{"formula": "monoclinic C16H6S6", "sg": "C2/c", "case": "at 6 gigapascals", "xc": "HSE06+D3(BJ)", "computed band gap [eV]": 1.54}
{"formula": "triclinic HgSb2F12", "sg": "P-1", "xc": "r2SCAN+rVV10", "electron mass within layers [m_e]": 0.65, "electron density of states mass [m_e]": 0.74, "effective density of conduction states at 300 K [per cm³]": 1.6e+19, "distance to the next conduction band [eV]": 2.40, "hole mass [m_e]": 17, "hole mass within layers [m_e]": 27}
{"formula": "In2Ge2O7", "sg": "Fd-3m", "xc": "r2SCAN meta-GGA", "shear modulus [GPa]": 98, "Young's modulus [GPa]": 257}
{"formula": "orthorhombic Nd6N3S4Br", "sg": "Pnma", "xc": "r2SCAN meta-GGA", "distance to the next valence band [eV]": 0.00}
{"formula": "Rb2CaZnF6", "sg": "Fm-3m", "xc": "r2SCAN meta-GGA", "energy above hull [meV/atom]": 0.0, "cohesive energy [eV/atom]": 4.31, "density [g/cm³]": 4.16}
{"formula": "a-HfO2/crystalline Nb3TaC4 interface, with 4.5 interfacial O atoms per nm²", "xc": "r2SCAN meta-GGA", "remark": "a learned potential made the glass", "work function of the parted electrode [eV]": 5.147}
{"formula": "rhombohedral BiFe2ScO6", "sg": "R3", "xc": "r2SCAN+U", "rms displacement along one axis at 0 K (Bi) [Å]": 0.032, "rms displacement along one axis at 0 K (Fe) [Å]": 0.039, "rms displacement along one axis at 0 K (Sc) [Å]": 0.042, "rms displacement along one axis at 0 K (O) [Å]": 0.056}
{"formula": "tetragonal Sr4SbPO", "sg": "I4mm", "xc": "r2SCAN+rVV10", "mean on site force constant (Sr) [N/m]": 81, "mean on site force constant (Sb) [N/m]": 72, "mean on site force constant (P) [N/m]": 62, "mean on site force constant (O) [N/m]": 114}
{"formula": "Ba4Tc3O10", "sg": "I4/mmm", "xc": "r2SCAN meta-GGA", "volume [Å³ per atom]": 14.1}
{"formula": "SrCaLaBiO6", "sg": "Pc", "xc": "r2SCAN shifted to the HSE06 gap", "onset of direct absorption at 1 per μm [eV]": 4.16, "computed onset above band gap [eV]": 0.23, "onset of direct absorption at 10 per μm [eV]": 4.30, "direct absorption at 589 nm [per μm]": 0.00, "efficiency of an ideal solar cell 0.5 μm thick by direct absorption [%]": 0.0}
{"formula": "trigonal Cs2PdC2", "sg": "P-3m1", "xc": "rMGGAC", "computed smallest direct gap [eV]": 2.018}
{"formula": "m-hafnium oxide", "case": "defect pair of Ba substituting for Hf and a Li interstitial defect", "xc": "r2SCAN meta-GGA", "remark": "the host may rearrange around Ba_Hf–Li_i(+1)", "metastable transition level above valence band (+1/0) [eV]": 0.52}